Sc5Co4Ir in P4/mmm; r²SCAN; nearest neighbours (Sc–Co) 2.72 Å; nearest neighbours (Sc–Ir) 2.77 Å
SrMg5Ge3 in Cmcm; r²SCAN; mean Bader charge (Sr) 1.43 e; mean Bader charge (Mg) 1.51 e; mean Bader charge (Ge) -3.00 e
CuAl2CrTi2S8 in Cm; r²SCAN+U and HSE06; strongest infrared line 292 cm-1; strongest infrared line's intensity 846 km/mol; total infrared intensity 6581 km/mol; highest polar longitudinal frequency 456 cm-1
a-Al2HfO5, fluorine incorporated on the oxygen site; HSE06 (remark: this method failed its lab check; a learned potential made the glass; the carrier often lies away from the defect); standard deviation over sites of the transition level above valence band (+1/0) 0.34 eV; standard deviation over sites of the transition level above valence band (+1/-1) 0.31 eV
CaFeCoP2 in I-4m2; r²SCAN; shear modulus 63.0 GPa; Young's modulus 153 GPa; Poisson ratio 0.22; density 4.86 g/cm³; hydrostatic bulk modulus 68.3 GPa; universal anisotropy index 2.6
NiRhSe6 in P-1; r²SCAN; elastic constant (C45) -0.9 GPa; elastic constant (C46) -5.8 GPa; elastic constant (C56) 0.0 GPa
Ta2VMn in P4/mmm; r²SCAN; states at the Fermi level 0.99 per eV per atom
sodium antimony disulfide in C2/m; r²SCAN+rVV10; density 3.79 g/cm³; energy above competing phases 22 meV/atom; cohesive energy 3.31 eV/atom; vs measured: NaSbS2 (β, NaCl type, high-temperature modification, Fm-3m): density = 3.6 g/cm³ (X-ray density)
La3CoAl3Sn2 in P-62m; PBEsol; volume 23.5 Å³/atom
ScFe2 in Fd-3m; r²SCAN; absorption of a small sphere in water (400 to 700 nm) 15 μm²/μm³; absorption of a small sphere in water (700 to 1350 nm) 4.7 μm²/μm³
trigonal magnesium bismuthide, electron carriers; r²SCAN + spin-orbit coupling (remark: The undoped crystal's own electrons and holes change the coefficient by 10 μV/K or more up to 10²⁰ per cm³ at 300 K, up to 10²⁰ at 600 K and up to 10²⁰ at 900 K, and the second set's often at heavier doping and lower temperature too. Those values hang on the overlap, and on giving electrons and holes the same relaxation time. r2SCAN can close a real gap. HSE06 gives these bands no gap); Seebeck coefficient at 900 K (doping 1e+18 per cm³) -91 μV/K; Seebeck coefficient at 900 K (doping 1e+19 per cm³) -93 μV/K; Seebeck coefficient at 900 K (doping 1e+20 per cm³) -109 μV/K; Seebeck coefficient at 900 K (doping 1e+21 per cm³) -83 μV/K
Ge3Sb2O9 in P63/m, hydrogen in an interstitial position; DD-RSH-CAM; transition level above valence band (+1/-1) 3.86 eV; transition level below conduction band (+1/-1) 1.99 eV
HfZrAu4 in P4/mmm; r²SCAN; field gradient's asymmetry (Hf) 0.00; field gradient's asymmetry (Zr) 0.00
RbAgTcCl6 in P-31c; r²SCAN+rVV10; energy above hull 69 meV/atom; cohesive energy 3.32 eV/atom; density 3.13 g/cm³
InAlSb2 in P-4m2; r²SCAN and r²SCAN+rVV10; static permittivity 13.7
Sr4N2HI in R-3m; HSE06; calculated least direct gap 2.88 eV; calculated band gap with spin-orbit coupling 2.86 eV; calculated least direct gap with spin-orbit coupling 2.86 eV
Au2AgNiIn2 in P-4m2; PBEsol+DMFT; calculated band gap 0.00 eV
YRh2Ga in R-3m; r²SCAN; unscreened plasma energy of free electrons 2.92 eV; least unscreened plasma energy over polarisations 2.36 eV; lowest plasmon 12.73 eV; plasmonic quality −ε1/ε2 at 633 nm 0.19; sunlight absorbed by an opaque piece 37 %; daylight through a 10 nm film 20 %
ZrNb2Rh5 in Pbam; r²SCAN; interband ε2 (3 eV) 27; interband ε2 (5 eV) 13
2H-niobium disulphide in P63/mmc; r²SCAN+rVV10; mean on site force constant (Nb) 258 N/m; mean on site force constant (S) 160 N/m
Ca2NI in P63/mmc; PBEsol (remark: without LO-TO splitting); top optical phonon 463 cm-1
Cs3NpF6 in C2/m; r²SCAN+U; net moment 0.40 μB/atom
NbRh3 (100)/magnesium indium sulfide (100) interface; r²SCAN+rVV10 (remark: this method failed a lab check: work of separation); work of separation 2.56 J/m²
SrCuSn2 in Cmcm; r²SCAN; root mean square Fermi speed 0.80 ×10⁶ m/s; coupling weighted logarithmic mean phonon energy 8.6 meV; coupling weighted root mean square phonon energy 11 meV; lambda times mean square phonon energy 54 meV²; phonon energy below which half of lambda lies 8.5 meV; highest phonon energy 25 meV
Sm2Fe12P7 in P-6; r²SCAN; electrons per atom (filled shells, Sm 5d) 2.6; band centre from the Fermi level (filled shells, Sm 5d) -3.43 eV; electrons per atom (filled shells, Fe 3d) 6.8; band centre from the Fermi level (filled shells, Fe 3d) -2.75 eV; electrons per atom (filled shells, P 3p) 3.8; band centre from the Fermi level (filled shells, P 3p) -5.19 eV
YCr2Al20 in Fd-3m; r²SCAN; rms displacement along one axis at 298 K (Y) 0.084 Å; rms displacement along one axis at 298 K (Cr) 0.068 Å; rms displacement along one axis at 298 K (Al) 0.091 Å
C5FeO5 in C2/c, at 3 GPa; DD-r²SCANH; calculated band gap 6.31 eV
Ca3GaN3 in P63/m; HSE06; net moment 0.00 μB/atom
V2Ni3Pd3 in Fmmm; r²SCAN; density 9.605 g/cm³; mean distance to the nearest neighbour 2.613 Å; lattice constant a 7.338 Å; lattice constant b 7.445 Å; lattice constant c 7.560 Å; mean distance from the Ni site to its 12 nearest neighbours 2.633 Å
Tl2CdGeTe4 in I-42m; r²SCAN+rVV10; mean on site force constant (Tl) 21 N/m; mean on site force constant (Cd) 69 N/m; mean on site force constant (Ge) 152 N/m; mean on site force constant (Te) 79 N/m
NiAg2CuSn2 in Immm; TM; volume 17.3 Å³/atom
Mn5Co3 in Cmmm, (100) facet; RPBE; adsorption energy of N by RPBE -0.91 eV